r2SCAN meta-GGA predicts that YZrB4 in P6/mmm has a unit cell volume (6 atoms) of 66.84 Å³ and a volume per atom of 11.14 Å³.

DFT (PBE) gives SnSi7 in No. 42 a conventional cell volume of 706.6 Å³ and a number of formula units Z of 4.

PET-MAD-S 1.6 (machine-learned potential) predicts that TaNbW2 in No. 47 has a unit cell volume (4 atoms) of 67.57 Å³ and a volume per atom of 16.89 Å³.

DFT-LDA gives rutile SnO2 a unit cell volume (6 atoms) of 73.16 Å³.

HSE06 hybrid DFT predicts that CaMg2S3 in No. 71 has a conventional cell volume of 233.2 Å³ and a number of atoms in the cell of 12.

HSE06 hybrid DFT predicts that CuAu3In5Sn3 in No. 8 has a unit cell volume (24 atoms) of 567.8 Å³.

DFT (PBE) predicts that Ge5Si3 in No. 156 has a volume of the unit cell (8 atoms) of 180.1 Å³ and a volume per atom of 22.52 Å³.

GFN1-xTB (tight binding) gives Al4PAs3 in No. 121 a volume of the unit cell of 344.8 Å³ and a number of atoms in the cell of 16.

r²SCAN+rVV10 predicts that KSrCaYTe4 in No. 10 has a unit cell volume (Z = 1) of 278.0 Å³.

r2SCAN meta-GGA predicts that SrPd5 in P6/mmm has a volume of the conventional unit cell of 111.4 Å³ and a number of atoms in the cell of 6.

optB86b-vdW predicts that Ag in Fm-3m has a cell volume of 68.45 Å³ and a number of atoms in the cell of 4.

r²SCAN+rVV10 gives NaSc2B3 in P-3m1 a volume of the conventional unit cell (12 atoms) of 173.0 Å³ and a volume per atom of 14.42 Å³.

r2SCAN meta-GGA predicts that CrB-type HfAl has a cell volume V (Z = 4) of 150.3 Å³ and a volume per atom of 18.79 Å³.

DFT (PBEsol) predicts that antiperovskite Mn3PdN (remark: not the ground state) has a volume of the conventional unit cell (5 atoms) of 57.39 Å³.

r2SCAN meta-GGA gives Li2CrN2 in No. 164 a unit cell volume (5 atoms) of 41.65 Å³ and a volume per atom of 8.330 Å³.

r2SCAN meta-GGA predicts that Na15Sn4 in No. 220 has a unit cell volume (Z = 4) of 2232 Å³.

r²SCAN+U gives Rb6Ni5Mn6O23 in No. 1 a volume of the unit cell of 536.0 Å³, a number of atoms in the cell of 40 and a volume per atom of 13.40 Å³.

PET-OMat-S (machine-learned potential) predicts that PbSnBeSe3 in No. 11 has a cell volume of 338.1 Å³, a number of atoms in the cell of 12 and a volume per atom of 28.17 Å³.

HSE06 hybrid DFT predicts that Cs2K2BeBi2 in No. 160 has a cell volume V (hexagonal axes, 21 atoms) of 1021 Å³.

r2SCAN meta-GGA gives Zr3Ru3Sb2As in No. 189 a volume of the conventional unit cell of 162.8 Å³ and a number of atoms in the cell of 9.

r2SCAN meta-GGA predicts that TmSiO in No. 186 has a cell volume (Z = 4) of 197.2 Å³.

PET-OMAD-S (machine-learned potential) gives Sn5S2SeTe2 in R-3m a unit cell volume (hexagonal axes) of 807.7 Å³, a number of formula units Z of 3 and a volume per atom of 26.92 Å³.

SevenNet-0 (machine-learned potential) predicts that Hf5C4S in No. 166 has a volume of the unit cell (hexagonal axes, Z = 3) of 403.5 Å³.

vdW-DF2 predicts that Pd in Fm-3m has a volume of the unit cell of 68.99 Å³, a number of atoms in the cell of 4 and a volume per atom of 17.25 Å³.